| Compound | Theory | Spin magnetic moment of Cr [μ_B] | Spin magnetic moment of Si [μ_B] |
|---|---|---|---|
| W5Si3-type Cr5Si3 | rev-vdW-DF2 | 0.00 | 0.00 |